Calculated properties

## Sc2Ni3CuSi4 (P-4m2)
DFT-r2SCAN results
shear modulus: 63.3 GPa
Young's modulus: 167 GPa
Poisson ratio: 0.32
density: 5.32 g/cm³
hydrostatic bulk modulus: 153 GPa
universal anisotropy index: 0.59

## Ge3O4 (P42/mbc)
DFT-r2SCAN results
shear modulus: 31.5 GPa
Young's modulus: 84.4 GPa
Poisson ratio: 0.34
density: 5.13 g/cm³
hydrostatic bulk modulus: 85.9 GPa
universal anisotropy index: 7.9

## Rh5AgZn6 (Immm)
DFT-r2SCAN results
shear modulus: 74 GPa
Young's modulus: 195 GPa

## LiSrYbAlSbSe2 (P63/mmc, #194)
DFT-r2SCAN results
shear modulus: 33 GPa
Young's modulus: 79 GPa

## Y4MgAg2Au (R-3m)
DFT-r2SCAN results
shear modulus: 26.3 GPa
Young's modulus: 69.7 GPa
Poisson ratio: 0.33
density: 6.73 g/cm³
hydrostatic bulk modulus: 67.4 GPa
universal anisotropy index: 0.21

## Ti2ZnC (R-3m, #166)
DFT-r2SCAN results
shear modulus: 46.4 GPa
Young's modulus: 125 GPa
Poisson ratio: 0.34
density: 5.31 g/cm³
hydrostatic bulk modulus: 130 GPa
universal anisotropy index: 19

## La2Au4Ga3Al (P-4m2, #115)
DFT-r2SCAN results
shear modulus: 36.5 GPa
Young's modulus: 97.9 GPa
Poisson ratio: 0.34
density: 10.4 g/cm³
hydrostatic bulk modulus: 103 GPa
universal anisotropy index: 0.58

## Co2GaGe (Fm-3m, #225)
DFT-r2SCAN results
shear modulus: 56.7 GPa
Young's modulus: 154 GPa
Poisson ratio: 0.36
density: 9.17 g/cm³
hydrostatic bulk modulus: 182 GPa
universal anisotropy index: 0.06